First-principles data

Calculations on CoScSi₂ (Immm, No. 71) with r2SCAN meta-GGA yield a scandium 3d density of states at the Fermi energy per eV per scandium atom of 0.45, a cobalt 3d density of states at the Fermi energy per eV per cobalt atom of 0.52 and a silicon 3p density of states at the Fermi energy per eV per silicon atom of 0.16.

Calculations on MnNdSi₂ (Cmcm, No. 63) with r2SCAN meta-GGA yield a neodymium 5d density of states at the Fermi energy per eV per neodymium atom of 0.30, a manganese 3d density of states at the Fermi energy per eV per manganese atom of 0.50 and a silicon 3p density of states at the Fermi energy per eV per silicon atom of 0.12.

With r2SCAN meta-GGA, we obtain for Ga₇Pt₃ (Im3̄m, No. 229) a platinum 5d density of states at the Fermi energy per eV per platinum atom of 0.11, a gallium 4s density of states at the Fermi energy per eV per gallium atom of 0.058 and a gallium 4p density of states at the Fermi energy per eV per gallium atom of 0.21.

With r2SCAN+U, we obtain for CsI₈NpTl₂ (P1̄, No. 2) a thallium 6s density of states at the Fermi energy per eV per thallium atom of 0.001, a thallium 6p density of states at the Fermi energy per eV per thallium atom of 0.004, a neptunium 6d density of states at the Fermi energy per eV per neptunium atom of 0.001, a neptunium 5f density of states at the Fermi energy per eV per neptunium atom of 0.084 and an iodine 5p density of states at the Fermi energy per eV per iodine atom of 0.062.